{"formula": "Sc2InAlN4", "sg": "C2/m", "xc": "PET-OMAD-S (machine-learned potential)", "unit-cell volume (16 atoms) [Å³]": 173.0}
{"formula": "cubic barium stannate", "sg": "Pm-3m", "xc": "DFT (PBE)", "cell volume [Å³]": 72.89, "number of atoms in the cell": 5}
{"formula": "WMoNi2Ir2", "sg": "Pmma", "xc": "DFT (r2SCAN)", "cell volume V (12 atoms) [Å³]": 161.3, "volume per atom [Å³]": 13.44}
{"formula": "PbSnSTe", "sg": "P21/m", "xc": "PET-OMAD-S (machine-learned potential)", "volume of the unit cell [Å³]": 226.4, "number of formula units Z": 2, "volume per atom [Å³]": 28.30}
{"formula": "KCdAs", "sg": "P4/nmm", "xc": "r2SCAN+rVV10", "cell volume V (6 atoms) [Å³]": 161.7}
{"formula": "Fe2AlB2", "sg": "P4/mbm", "xc": "DFT (r2SCAN)", "unit-cell volume (30 atoms) [Å³]": 265.8, "volume per atom [Å³]": 8.860}
{"formula": "cubic calcium metasilicate perovskite", "xc": "DFT (PBEsol)", "volume of the unit cell (Z = 1) [Å³]": 45.68, "volume per atom [Å³]": 9.136}
{"formula": "GeSiS4", "sg": "I-4", "xc": "DFT (r2SCAN)", "cell volume V [Å³]": 279.2, "number of atoms in the cell": 12}
{"formula": "WHfCSi", "sg": "R3m", "xc": "DFT (r2SCAN)", "unit cell volume (hexagonal axes, 12 atoms) [Å³]": 170.8, "volume per atom [Å³]": 14.23}
{"formula": "LaRhGe3", "sg": "I4mm", "xc": "DFT (PBEsol)", "conventional cell volume (10 atoms) [Å³]": 193.9}
{"formula": "Ni2AuZn", "sg": "I4/mmm", "xc": "PET-OMat-S (machine-learned potential)", "conventional cell volume [Å³]": 105.9, "number of formula units Z": 2}
{"formula": "Mg3Ga8Al2Sn3P16", "sg": "P23", "xc": "DFT (r2SCAN)", "cell volume V (Z = 2) [Å³]": 1406}
{"formula": "γ-copper(I) bromide", "xc": "DFT (LDA)", "volume of the conventional unit cell [Å³]": 170.5, "number of formula units Z": 4, "volume per atom [Å³]": 21.32}
{"formula": "ZrGeO4 (zirconium germanate)", "sg": "Cmmm", "xc": "MACE-MPA-0 (machine-learned potential)", "unit-cell volume [Å³]": 138.4, "number of atoms in the cell": 12}
{"formula": "Na2InBO4", "sg": "I-4", "xc": "DFT (r2SCAN)", "cell volume [Å³]": 188.8, "number of atoms in the cell": 16, "volume per atom [Å³]": 11.80}
{"formula": "Bi2NiOsO8", "sg": "P-1", "xc": "r2SCAN+U", "conventional cell volume (Z = 1) [Å³]": 171.6}